Simulation summary

r²SCAN + SOC gives hole carriers in PdSeO₃ in P2₁/m, monoclinic (remark: The undoped crystal's own electrons and holes change the coefficient by 10 μV/K or more up to 10¹⁸ per cm³ at 900 K, and the second set's often at heavier doping and lower temperature too. Those values hang on the gap, and on giving electrons and holes the same relaxation time. r2SCAN usually makes a gap too narrow. HSE06 gives these bands a gap of 2.80 eV) a highest power factor over relaxation time (300 K) of 8.9 ×10¹⁰ W/(m K² s), a highest power factor over relaxation time (600 K) of 24 ×10¹⁰ W/(m K² s) and a highest power factor over relaxation time (900 K) of 34 ×10¹⁰ W/(m K² s).

r²SCAN+rVV10 gives V₂Mn₃Al in P4/mmm, tetragonal (remark: doubtful) a calculated band gap of 0.0 eV.

TASK gives Au2GeSSe2 in Imm2 a density of states within about 0.2 eV of the Fermi level of 0.355 states/eV per atom.

r²SCAN with HSE06 band edges predicts that Al_{Hf} in Hf₂N₂Se in P6₃/mmc, hexagonal (at the chemical potential limit most favorable to the defect) has a formation energy with Fermi level at valence band top (charge 0) of 2.71 eV and a formation energy with Fermi level at valence band top (charge -1) of 2.72 eV.

r²SCAN with the coupling to phonons predicts that Mo₅B₆ in Cmmm, orthorhombic has a Sommerfeld coefficient γ in r2SCAN, with any correction for spin-orbit coupling of 17.70 mJ/(mol K²).

DFT (r2SCAN) gives neutral V_{Si} in Pd₂Si in Pnma, orthorhombic (Si-rich growth conditions) a formation energy of 1.7 eV.

r²SCAN + SOC predicts that Rb₂NaScI₆ in Fm3̄m, cubic has a valence spin splitting of 0.00 meV, a valence spin splitting coefficient α of 0.00 eV Å, a conduction spin splitting of 0.00 meV and a conduction spin splitting coefficient α of 0.00 eV Å.

DFT (r2SCAN) predicts that CaZn₃Al₂ in Cmcm, orthorhombic has a resistivity times mean free path along worst axis of 48.4 ×10⁻¹⁶ Ω m².